CuHg2BS4 (I-4)
functional: r2SCAN
magnetic moment: 0.0 μB/atom

Al2S3 (R-3c)
functional: r²SCAN+rVV10
magnetic moment: 0.0 μB/atom

La5PdBi2 (Pnma)
functional: r²SCAN+rVV10
magnetic moment: 0.1 μB/atom

LiVI4 (P-1)
functional: r²SCAN+U+rVV10
magnetic moment: 0.3 μB/atom

BaCeTi2O5 (P4/mmm)
functional: r²SCAN+U
magnetic moment: 0.0 μB/atom

RbCoInF6 (C2/c)
functional: r²SCAN+U
magnetic moment: 0.0 μB/atom

NbFe2 (P6_222)
functional: r²SCAN+rVV10
magnetic moment: 1.4 μB/atom

La3Si2 (P4/mbm)
functional: PBE0
magnetic moment: 0.0 μB/atom

NbMn3Ga2C2 (P3m1), spins ferromagnetic
functional: PBEsol
magnetic moment: 0.6 μB/atom

NiCoSe4 (P2_1/c)
functional: PBEsol
magnetic moment: 0.0 μB/atom

Na4CoTeO6 (P2/c)
functional: r²SCAN+U
magnetic moment: 0.2 μB/atom

VTi3S4Te4 (P3m1), fixed VSn3S4Te4 cell
functional: HSE06
magnetic moment: 0.1 μB/atom

TaNi2Ru (P4/mmm)
functional: PBEsol
magnetic moment: 0.0 μB/atom

La3Mg5Ag2 (P4/mbm)
functional: r2SCAN
magnetic moment: 0.1 μB/atom

Fe4NiAl5 (Pmmm)
functional: r2SCAN
magnetic moment: 0.0 μB/atom

RhNi2Ag3 (P4/mmm)
functional: PBEsol+SOC
magnetic moment: 0.2 μB/atom

Co2Rh2NiAg (Amm2), fixed Co2Cu2NiAg cell
functional: r2SCAN
magnetic moment: 1.0 μB/atom

CuTeF6 (Cc)
functional: r²SCAN+U
magnetic moment: 0.0 μB/atom

RbHgV2Br8 (C2/m)
functional: r²SCAN+U+rVV10
magnetic moment: 0.0 μB/atom

B8O (Cm)
functional: r2SCAN
magnetic moment: 0.0 μB/atom

C8H10N4NiO6 (P2_1/c)
functional: r²SCAN+rVV10
magnetic moment: 0.0 μB/atom

Ti9Mn3CN2 (P-3m1)
functional: HSE06
magnetic moment: 0.6 μB/atom

Hf2Ti3Sb2 (C2/m)
functional: r2SCAN
magnetic moment: 0.0 μB/atom

SrN2 (I4/mmm)
functional: r2SCAN
magnetic moment: 0.0 μB/atom

Y3FeIn5 (P-62m)
functional: r2SCAN
remark: not the ground state; doubtful: the run may have ended in a false, metastable or unconverged electronic or spin state
magnetic moment: 0.2 μB/atom

RuOI2 (Immm)
functional: r²SCAN+rVV10
magnetic moment: 0.0 μB/atom

Zr5MnAs3 (P63/mcm)
functional: r2SCAN
magnetic moment: 0.2 μB/atom

PtHfTeSe6 (P1)
functional: r2SCAN
magnetic moment: 0.0 μB/atom

Cs6InAs3 (P2_1/m)
functional: r²SCAN+rVV10
magnetic moment: 0.0 μB/atom

Na2CrZr2Se6 (C2/m)
functional: r2SCAN
magnetic moment: 0.0 μB/atom

Cu3Au-type Mn3Ge
functional: r2SCAN
magnetic moment: 2.3 μB/atom
expt.: Mn3Ge (D0_22, I4/mmm): saturation moment per atom 0.23 μB (298 K, composition Mn3.4Ge)

Fr2NpCl6 (Fm-3m)
functional: r²SCAN+rVV10
magnetic moment: 0.3 μB/atom